First-principles data

strontium tin boride SrSnB12 (space group Fm-3m) | r²SCAN | mean electron effective mass: 0.30 m_e
magnesium ruthenium arsenide MgRu6As4 (space group P-6m2), iron-for-ruthenium substitution (Fe_{Ru}) (4-fold site), substituted fraction x = 1/18 | r²SCAN | density of states within about 0.4 eV of the Fermi level: 0.629 states/eV per atom
C22H18CuEr2N2O18 (space group P-1) | r2SCAN+rVV10 | field gradient Vzz (N): -5.85 ×10²¹ V/m² | field gradient's asymmetry (N): 0.10 | quadrupole coupling size (N): 2.89 MHz | highest NQR line (N): 2.24 MHz | field gradient Vzz (Cu): -8.71 ×10²¹ V/m² | field gradient's asymmetry (Cu): 0.50
barium calcium silicide BaCaSi2 (space group Amm2) | r²SCAN | colour CIELAB (L*): 69 | colour CIELAB (a*): 0.00 | colour CIELAB (b*): 0.00 | colour CIELAB (C*): 0.00